Simulation summary

A F substitutional on O in silver cobalt oxide (AgCoO2) (space group P6_3/mmc, #194) (site 4e at 0 0 0.09, in the growth that favours it most) was studied in r2SCAN with HSE06 band edges (remark: further charges may be stable), where its ΔE_f(q = +1) with the Fermi energy at the VBM equals -0.34 eV, its ΔE_f(q = 0) with the Fermi energy at the VBM equals 1.69 eV and its ΔE_f(q = -1) with the Fermi energy at the VBM equals 5.22 eV.
A Li substitutional on Pb in orthorhombic lead(II) oxide (in the growth that favours it most) was studied in r2SCAN+rVV10 with HSE06 band edges (remark: further charges may be stable), where its ΔE_f(q = +1) with the Fermi energy at the VBM equals 1.74 eV, its ΔE_f(q = 0) with the Fermi energy at the VBM equals 1.58 eV and its ΔE_f(q = -1) with the Fermi energy at the VBM equals 2.09 eV.
Within r2SCAN with HSE06 band edges, an Al substitutional on Si in β-lutetium pyrosilicate (in the growth that favours it most) is found to have a ΔE_f(q = +2) with the Fermi energy at the VBM of 1.95 eV, a ΔE_f(q = 0) with the Fermi energy at the VBM of 2.19 eV and a ΔE_f(q = -1) with the Fermi energy at the VBM of 3.54 eV.
Within r2SCAN with HSE06 band edges, a Si substitutional on B in Ba2MgB6O12 (space group R-3, #148) (in the growth that favours it most) is found to have a ΔE_f(q = +1) with the Fermi energy at the VBM of -1.45 eV, a ΔE_f(q = 0) with the Fermi energy at the VBM of 3.21 eV and a ΔE_f(q = -1) with the Fermi energy at the VBM of 7.23 eV.
Within r2SCAN+rVV10 with HSE06 band edges, an O substitutional on Te in zinc-blende ZnTe (in the growth that favours it most) is found to have a ΔE_f(q = 0) with the Fermi energy at the VBM of 1.78 eV, a ΔE_f(q = -1) with the Fermi energy at the VBM of 3.46 eV, a ΔE_f(q = -2) with the Fermi energy at the VBM of 5.64 eV and a ΔE_f(q = -3) with the Fermi energy at the VBM of 8.59 eV.
A Bi vacancy in LuBiO3 (space group C2/c, #15) (in the growth that favours it most) was studied in r2SCAN with HSE06 band edges (remark: further charges may be stable), where its ΔE_f(q = +1) with the Fermi energy at the VBM equals 3.33 eV, its ΔE_f(q = 0) with the Fermi energy at the VBM equals 4.38 eV, its ΔE_f(q = -1) with the Fermi energy at the VBM equals 5.40 eV, its ΔE_f(q = -2) with the Fermi energy at the VBM equals 6.53 eV and its ΔE_f(q = -3) with the Fermi energy at the VBM equals 7.77 eV.
N on O's site in CaTa2O(P4O13)(P2O7) (space group C2/m) (site 8j at 0.09 0.38 0.97, in the growth that favours it most) was studied in r2SCAN with HSE06 band edges, where its ΔE_f(q = +1) with the Fermi energy at the VBM equals 1.84 eV, its ΔE_f(q = 0) with the Fermi energy at the VBM equals 2.79 eV and its ΔE_f(q = -1) with the Fermi energy at the VBM equals 4.61 eV.
Mg on Si's site in Cu2MgSiTe4 (space group I-42m) (in the growth that favours it most) was studied in r2SCAN+rVV10 with HSE06 band edges, where its ΔE_f(q = 0) with the Fermi energy at the VBM equals 1.94 eV, its ΔE_f(q = -1) with the Fermi energy at the VBM equals 2.06 eV and its ΔE_f(q = -2) with the Fermi energy at the VBM equals 2.49 eV.
A Zr substitutional on Nd in BaNdGaO4 (space group P2_12_12_1, #19) (in the growth that favours it most) was studied in r2SCAN with HSE06 band edges, where its ΔE_f(q = +1) with the Fermi energy at the VBM equals -1.34 eV and its ΔE_f(q = -1) with the Fermi energy at the VBM equals 6.78 eV.
Within r2SCAN with HSE06 band edges, a N substitutional on O in Tm3B5O12 (space group Pmna, #53) (site 4g at 0.25 0.34 0.25, in the growth that favours it most) (remark: further charges may be stable) is found to have a ΔE_f(q = 0) with the Fermi energy at the VBM of 2.98 eV and a ΔE_f(q = -1) with the Fermi energy at the VBM of 5.03 eV.
Within r2SCAN with HSE06 band edges, a N substitutional on O in monoclinic aluminum niobate (site 4i at 0.27 0 0.17, in the growth that favours it most) is found to have a ΔE_f(q = +2) with the Fermi energy at the VBM of -0.16 eV, a ΔE_f(q = +1) with the Fermi energy at the VBM of 1.15 eV, a ΔE_f(q = 0) with the Fermi energy at the VBM of 3.07 eV and a ΔE_f(q = -1) with the Fermi energy at the VBM of 4.67 eV.
Within r2SCAN with HSE06 band edges, a Cd vacancy in Cd3ZnS4 (space group P-43m, #215) (in the growth that favours it most) (remark: further charges may be stable) is found to have a ΔE_f(q = +4) with the Fermi energy at the VBM of 1.04 eV, a ΔE_f(q = +3) with the Fermi energy at the VBM of 1.05 eV, a ΔE_f(q = +2) with the Fermi energy at the VBM of 1.02 eV, a ΔE_f(q = 0) with the Fermi energy at the VBM of 2.37 eV, a ΔE_f(q = -1) with the Fermi energy at the VBM of 3.28 eV and a ΔE_f(q = -2) with the Fermi energy at the VBM of 4.52 eV.
Al vacancy in Ga4AlSb5 (space group R3m) (in the growth that favours it most) was studied in r2SCAN+rVV10 with HSE06 band edges, where its ΔE_f(q = +1) with the Fermi energy at the VBM equals 2.54 eV, its ΔE_f(q = 0) with the Fermi energy at the VBM equals 2.55 eV, its ΔE_f(q = -1) with the Fermi energy at the VBM equals 2.57 eV, its ΔE_f(q = -2) with the Fermi energy at the VBM equals 2.78 eV and its ΔE_f(q = -3) with the Fermi energy at the VBM equals 3.33 eV.
An O self-interstitial in Y3AlO6 (space group Cmc2_1, #36) (in the growth that favours it most) was studied in r2SCAN with HSE06 band edges, where its ΔE_f(q = +1) with the Fermi energy at the VBM equals 1.80 eV, its ΔE_f(q = 0) with the Fermi energy at the VBM equals 2.74 eV, its ΔE_f(q = -1) with the Fermi energy at the VBM equals 5.25 eV and its ΔE_f(q = -2) with the Fermi energy at the VBM equals 7.52 eV.
Within r2SCAN with HSE06 band edges, a Cl substitutional on O in O3-NaRhO2 (in the growth that favours it most) (remark: further charges may be stable) is found to have a ΔE_f(q = +1) with the Fermi energy at the VBM of 1.71 eV and a ΔE_f(q = 0) with the Fermi energy at the VBM of 3.81 eV.
A Mg vacancy in Mg2OSe (space group Pmmn, #59) (site 2a at 0.25 0.25 0.17, in the growth that favours it most) was studied in r2SCAN with HSE06 band edges (remark: further charges may be stable), where its ΔE_f(q = -1) with the Fermi energy at the VBM equals 2.71 eV and its ΔE_f(q = -2) with the Fermi energy at the VBM equals 3.51 eV.
Cl on O's site in SrZn2O3 (space group Immm) (site 2c at 0.5 0.5 0, in the growth that favours it most) was studied in r2SCAN with HSE06 band edges (remark: further charges may be stable), where its ΔE_f(q = 0) with the Fermi energy at the VBM equals 2.81 eV.
A Tb substitutional on Zn in ZnBe3Te4 (space group P-43m, #215) (in the growth that favours it most) was studied in r2SCAN with HSE06 band edges, where its ΔE_f(q = +1) with the Fermi energy at the VBM equals 1.44 eV, its ΔE_f(q = 0) with the Fermi energy at the VBM equals 3.22 eV, its ΔE_f(q = -1) with the Fermi energy at the VBM equals 5.70 eV and its ΔE_f(q = -2) with the Fermi energy at the VBM equals 8.53 eV.
A Sr vacancy in strontium titanate (SrTiO3) (space group P4mm, #99) (in the growth that favours it most) was studied in r2SCAN with HSE06 band edges (remark: By its imaginary polar vibration the perfect crystal would distort at 0 K, and these numbers are for the undistorted form), where its ΔE_f(q = +2) with the Fermi energy at the VBM equals 2.77 eV, its ΔE_f(q = +1) with the Fermi energy at the VBM equals 3.16 eV and its ΔE_f(q = -2) with the Fermi energy at the VBM equals 4.44 eV.
Within r2SCAN with HSE06 band edges, an In substitutional on Cd in CdZnS2 (space group P-4m2, #115) (in the growth that favours it most) is found to have a ΔE_f(q = +1) with the Fermi energy at the VBM of -1.65 eV, a ΔE_f(q = 0) with the Fermi energy at the VBM of 0.86 eV and a ΔE_f(q = -1) with the Fermi energy at the VBM of 3.98 eV.
Within r2SCAN+rVV10 with HSE06 band edges, a Ge substitutional on As in Ba2AsSe3Br (space group Pnma, #62) (in the growth that favours it most) is found to have a ΔE_f(q = +1) with the Fermi energy at the VBM of 0.89 eV, a ΔE_f(q = 0) with the Fermi energy at the VBM of 1.01 eV and a ΔE_f(q = -1) with the Fermi energy at the VBM of 2.02 eV.
Within r2SCAN with HSE06 band edges, an O self-interstitial in Sr2RhSbO6 (space group P2_1/c, #14) (in the growth that favours it most) (remark: further charges may be stable) is found to have a ΔE_f(q = 0) with the Fermi energy at the VBM of 3.33 eV.
A Cd antisite on the S site in CdBeS2 (space group Pna2_1, #33) (site 4a at 0.05 0.6 0.66, in the growth that favours it most) was studied in r2SCAN with HSE06 band edges (remark: further charges may be stable), where its ΔE_f(q = +2) with the Fermi energy at the VBM equals -1.06 eV, its ΔE_f(q = +1) with the Fermi energy at the VBM equals 1.10 eV, its ΔE_f(q = 0) with the Fermi energy at the VBM equals 3.65 eV, its ΔE_f(q = -1) with the Fermi energy at the VBM equals 6.83 eV, its ΔE_f(q = -2) with the Fermi energy at the VBM equals 10.54 eV and its ΔE_f(q = -3) with the Fermi energy at the VBM equals 14.63 eV.
Within r2SCAN with HSE06 band edges, Se vacancy in rhombohedral AgBiSe2 (space group R-3m) (in the growth that favours it most) (remark: further charges may be stable) is found to have a ΔE_f(q = +2) with the Fermi energy at the VBM of 0.71 eV, a ΔE_f(q = +1) with the Fermi energy at the VBM of 1.15 eV and a ΔE_f(q = 0) with the Fermi energy at the VBM of 1.30 eV.